[r2SCAN] FeMn₇ (Im3̄m, #229): calculated energy gap = 0.00 eV
[HSE06] GaCdAsSe (R3m, #160): calculated energy gap = 1.03 eV
[r2SCAN] ZnMgGeS₄ (I4̄, #82), +2.4% [110] uniaxial strain: calculated energy gap = 2.80 eV
[HSE06+D3] AlSeCl (Pmmn) (remark: doubtful: two programs disagree under rev-vdW-DF2): calculated energy gap = 2.13 eV